First-principles data

LDA (VWN) predicts that a 2D slab of In₂Te₃ (indium(III) telluride) (parallel-stacked bilayer with Te directly above non-interfacial Te) has a density of states within about 0.2 eV of the Fermi level of 0.387 states/eV per atom.
WC gives epsilon-HfH2 in I4/mmm a density of states within about 0.2 eV of the Fermi level of 0.164 states/eV per atom and a mean Fermi velocity of 5.140 10⁵ m/s.
DFT (PBE) predicts that a (0001) slab of Co (cobalt) (approximately 14 Å thick, with Ag on the outermost Co sites) has a density of states within about 0.2 eV of the Fermi level of 0.766 states/eV per atom, a spin polarisation near the Fermi level of -59.23 % and a largest spin moment on one atom of 1.604 μB.
DFT (PBE) gives rhombohedral antimony ((0001) biaxial strain, ε = +1%) (remark: doubtful: the k-mesh, or the interpolation on it, may be too coarse) a density of states within about 0.2 eV of the Fermi level of 0.065 states/eV per atom.